{"compound": "Ce3Pd3Bi4", "space_group": "No. 220", "method": "DFT-HSE06", "unit cell volume [Å³]": 1044, "number of formula units Z": 4, "volume per atom [Å³]": 26.10}
{"compound": "W2MoN3", "space_group": "No. 187", "method": "DFT-PBEsol", "unit-cell volume (6 atoms) [Å³]": 60.17}